Computed values

When GaNaSe2 [I4/mcm] is calculated with WC, the cell volume V (Z = 4) is 365.7 Å³. When GeSi7 [R3] is calculated with PBEsol, the cell volume V (hexagonal axes) is 438.2 Å³ and the number of formula units Z is 3. When AlGaIn2N4 [Ama2] is calculated with SevenNet-0 (machine-learned potential), the cell volume V (32 atoms) is 432.6 Å³ and the volume per atom is 13.52 Å³. When TaV3Pd4 [I4mm] is calculated with r2SCAN, the cell volume V is 236.0 Å³ and the number of formula units Z is 2. When TiWC [P3m1] is calculated with PBE, the cell volume V is 37.88 Å³ and the number of formula units Z is 1. We ran PET-OMAD-S (machine-learned potential) on TaSiAs [P4/nmm] and found that its cell volume V (6 atoms) is 95.05 Å³. We ran PBEsol on Ni5PtMn2 [Cmmm] and found that its cell volume V (16 atoms) is 183.3 Å³ and its volume per atom is 11.46 Å³. We ran r2SCAN+rVV10 on FeMnPo2 [Pccm] and found that its cell volume V is 227.5 Å³ and its number of formula units Z is 2. We ran MS2 on B2 LaMg [Pm-3m] and found that its cell volume V (2 atoms) is 61.17 Å³. When cubic HgF2 is calculated with PBEsol, the cell volume V is 170.6 Å³, the number of atoms in the cell is 12 and the volume per atom is 14.22 Å³. We ran HSE06+D3 on Lu2CCl2 [R-3m] and found that its cell volume V (hexagonal axes, Z = 3) is 310.8 Å³ and its volume per atom is 20.72 Å³. We ran rev-vdW-DF2 on Mg2BaLi2Si2 [R-3m] and found that its cell volume V (hexagonal axes) is 466.4 Å³, its number of formula units Z is 3 and its volume per atom is 22.21 Å³. When Au4Rb6BrCl [I4/mmm] is calculated with HSE06, the cell volume V (24 atoms) is 863.3 Å³. We ran PBEsol on V8O [P42/mnm] and found that its cell volume V (18 atoms) is 218.3 Å³. When rock-salt InP is calculated with HSE06, the cell volume V (Z = 4) is 164.6 Å³ and the volume per atom is 20.58 Å³. We ran r2SCAN on Pd3CoAs2 [Ibam] and found that its cell volume V is 361.2 Å³ and its number of atoms in the cell is 24. When Rh4Al3GaGe2 [Cm] is calculated with r2SCAN, the cell volume V (20 atoms) is 307.2 Å³. We ran r2SCAN+U on VCrO4-III and found that its cell volume V (Z = 4) is 276.2 Å³. We ran PBE on Sn2ScTaO6 [P4/mmm] and found that its cell volume V is 135.6 Å³ and its number of formula units Z is 1. We ran SevenNet-l3i5 (machine-learned potential) on LiDy4ReCd2 [R-3m] and found that its cell volume V (hexagonal axes, 24 atoms) is 590.1 Å³. We ran PBEsol on Y4Al2O [I4/mmm] and found that its cell volume V (Z = 2) is 325.6 Å³. We ran r2SCAN on Zr6CoSn2 [P-62m] and found that its cell volume V (Z = 1) is 192.7 Å³. When VMoC2 [R-3m] is calculated with PBE, the cell volume V (hexagonal axes, Z = 3) is 116.3 Å³. When Cu2AgAsO4 [I-42m] is calculated with MACE-MPA-0 (machine-learned potential) (remark: doubtful: it relaxed to a cell whose proportions differ from the given one's by over 8%), the cell volume V is 212.8 Å³ and the number of formula units Z is 2. When RhTi4C2Se [P-6m2] is calculated with r2SCAN, the cell volume V is 104.2 Å³ and the number of formula units Z is 1. We ran revPBE on PdAg2O2 [Immm] and found that its cell volume V (Z = 2) is 149.0 Å³. We ran r2SCAN on CdRh [P213] and found that its cell volume V (8 atoms) is 134.6 Å³. When Mg2TiAlB8 [P6/mmm] is calculated with r2SCAN, the cell volume V is 108.0 Å³ and the number of atoms in the cell is 12. When NiTiP [Pnma] is calculated with PBEsol, the cell volume V is 145.2 Å³ and the number of formula units Z is 4. We ran r2SCAN on Ga3RuMg2 [P63/mmc] and found that its cell volume V is 198.2 Å³, its number of formula units Z is 2 and its volume per atom is 16.52 Å³. We ran r2SCAN on CuZn [Pmma] and found that its cell volume V is 49.80 Å³ and its number of atoms in the cell is 4. We ran r2SCAN on CoVTi2 [P4/mmm] and found that its cell volume V is 58.04 Å³ and its number of atoms in the cell is 4.